First-principles data

At the r2SCAN+U level, SnW3(PO4)6 in P1 shows a m* of holes at 3° from the a-axis of 21 m0 and a hole mass 17° off the c-axis of 26 m0.
At the r²SCAN level, NaCaZnScSi4O12 in C2 shows a m* of holes at 2° from the a-axis of 3.3 m0, a hole eff. mass (b direction) of 4.2 m0 and a hole effective mass at 2° from the c* axis of 9.8 m0.
At the r²SCAN level, CsRbAt2O6 in Pm shows a hole mass 3° off the c-axis of 0.38 m0, a m_h at 3° to the (100) plane normal of 0.45 m0 and a hole eff. mass (b direction) of 0.54 m0.
At the r2SCAN+U+rVV10 level, MnH2Cl4 in C2/m shows a hole eff. mass (b direction) of 0.61 m0.
At the r2SCAN+rVV10 level, AlPSe2S2 in P1 shows a hole mass 15° off the c-axis of 0.81 m0, a hole mass 11° off [1−10] of 0.91 m0 and a hole mass 23° off [111] of 3.0 m0.
According to r2SCAN+U, Mn6OF11 in C2 has a hole mass 4° off [101] of 3.5 m0, a hole eff. mass (b direction) of 6.6 m0 and a hole mass 17° off [10−1] of 10 m0.
According to r2SCAN+rVV10, C5H6OS in P212121 has a hole eff. mass (b direction) of 3.6 m0, a m_h* (∥ c) of 4.7 m0 and a hole effective mass along a of 18 m0.
According to r2SCAN+U, Bi6CoO8(SO4)2 in C2 has a hole mass 6° off the c-axis of 2.6 m0 and a m_h at 6° to the (100) plane normal of 14 m0.
According to r²SCAN, KH3As4O12 in P1 has a m* of holes at 3° from the a-axis of 8.1 m0 and a hole effective mass at 10° from the normal to the ac plane of 40 m0.
At the r2SCAN+U level, Ce(HCO2)3 in R3m shows a m_h* (∥ c) of 26 m0.
According to r2SCAN+U, NbMo2O6 in P42nm has an in-plane (ab) hole effective mass of 1.8 m0.
According to r2SCAN+rVV10, Tl3TbY2Te6 in C2/m has a hole effective mass perpendicular to the ab plane of 0.16 m0, a hole effective mass along a of 0.27 m0 and a hole eff. mass (b direction) of 0.27 m0.